DFT results

At the DFT-PBEsol level, AcRuH3 (Pm-3m) shows a cell volume (Z = 1) of 56.50 Å³.
According to SCAN+rVV10, Sn₂AsTe (R-3m) has a cell volume (hexagonal axes) of 325.6 Å³, a number of formula units Z of 3 and a volume per atom of 27.13 Å³.
According to DFT (LDA), ZrAl₂ (P6/mmm) has a cell volume (Z = 1) of 51.69 Å³.
According to DFT-r2SCAN, SrAg₉Zn₂ (I4₁/amd) has a cell volume (48 atoms) of 910.1 Å³ and a volume per atom of 18.96 Å³.
At the DFT (LDA) level, NaNCO (R3m) shows a cell volume (hexagonal axes) of 154.7 Å³, a number of formula units Z of 3 and a volume per atom of 12.89 Å³.
At the r²SCAN+rVV10 level, MgYIr₂Ga₂ (P-3m1) shows a cell volume (6 atoms) of 104.4 Å³.
According to SevenNet-l3i5 (machine-learned potential), YGa₂AlN₄ (I-4) has a cell volume (16 atoms) of 208.4 Å³.
According to HSE06+D3(BJ), TaWSSe₃ (P-3m1) has a cell volume (Z = 2) of 230.1 Å³.
At the EAM (force field) level, Co₃Pd (P-6m2) shows a cell volume (Z = 1) of 48.85 Å³.
At the PET-OMAD-S (machine-learned potential) level, 3C-SiC (F-43m) shows a cell volume (Z = 4) of 82.77 Å³.
According to DFT-PBEsol, ZrMoRu₂As₂ (Pmn2₁) has a cell volume (12 atoms) of 182.9 Å³ and a volume per atom of 15.24 Å³.
According to DFT-r2SCAN, TlIn5S8 (C2/m) has a cell volume of 669.5 Å³ and a number of formula units Z of 2.
At the DFT-r2SCAN level, Cu₂MnSnSe₂S₂ (C2) shows a cell volume (Z = 2) of 351.0 Å³ and a volume per atom of 21.94 Å³.
According to DFT-r2SCAN, Pb₂CdF₆ (P-62m) has a cell volume (9 atoms) of 126.4 Å³.
At the DFT-PBEsol level, Li₄RhH₄ (I4/m) shows a cell volume (18 atoms) of 156.2 Å³.
At the DFT-r2SCAN level, Sn₃CGe₂ (Cm) shows a cell volume (Z = 4) of 578.6 Å³.
At the DFT-PBEsol level, Sb₂InSn (Cmmm) shows a cell volume of 222.6 Å³ and a number of atoms in the cell of 8.
According to SevenNet-0 (machine-learned potential), Sr₂CeWS₆ (P4/mmm) has a cell volume of 256.8 Å³ and a number of atoms in the cell of 10.
At the PET-OMat-S (machine-learned potential) level, Ag2Zn3Ga2 (C2/m) (remark: doubtful: it relaxed to a cell whose proportions differ from the given one's by over 8%) shows a cell volume of 233.1 Å³ and a number of atoms in the cell of 14.
At the MEAM (force field) level, FeCo₂Ni (P4/mmm) shows a cell volume of 44.88 Å³ and a number of formula units Z of 1.
According to DFT-r2SCAN, MnPdO₄ (Fdd2) has a cell volume of 469.4 Å³, a number of formula units Z of 8 and a volume per atom of 9.780 Å³.
At the r²SCAN+D3(BJ) level, Sr₂CdH₆ (Fm-3m) shows a cell volume (36 atoms) of 459.2 Å³.
According to DFT-r2SCAN, Ba₃LaZr₄Sb₄ (P4/nmm) has a cell volume (24 atoms) of 783.1 Å³ and a volume per atom of 32.63 Å³.
At the DFT-r2SCAN level, MgHfNi₂ (P4/mmm) shows a cell volume of 58.79 Å³ and a number of atoms in the cell of 4.
According to DFT-HSE06, LiBiSi₂O₆ (R3) has a cell volume (hexagonal axes) of 271.8 Å³ and a number of formula units Z of 3.
According to r²SCAN+D4, RbH₂PO₄ (P2₁/m) has a cell volume (16 atoms) of 204.9 Å³.
According to PBE+D3(BJ), SnO (Pmn21) has a cell volume of 74.52 Å³ and a number of atoms in the cell of 4.
According to r²SCAN+rVV10, ScAl₄Bi (I4/mmm) has a cell volume of 497.3 Å³, a number of formula units Z of 4 and a volume per atom of 20.72 Å³.
According to DFT-PBE, TiMo2B6 (R-3m) has a cell volume (hexagonal axes, Z = 3) of 235.4 Å³.
According to DFT-PBEsol, SnGeO₄ (P321) has a cell volume of 244.4 Å³ and a number of formula units Z of 2.
According to DFT-r2SCAN, IrS4 (C2/m) has a cell volume of 395.2 Å³, a number of formula units Z of 4 and a volume per atom of 19.76 Å³.
According to DFT-r2SCAN, MnCoC₂ (Pm) has a cell volume (Z = 1) of 33.97 Å³ and a volume per atom of 8.491 Å³.